First-principles data

Hf8C2O (space group C2/m) by r2SCAN -> V/N 17.3 Å3/atom